Calculated properties

La₂FePd₃As₄ (P4̄m2)
functional: r²SCAN
resistivity times mean free path along worst axis: 42.9 ×10⁻¹⁶ Ω m²

Ag₂AuSb (I4/mmm)
functional: r²SCAN
resistivity times mean free path along worst axis: 12.0 ×10⁻¹⁶ Ω m²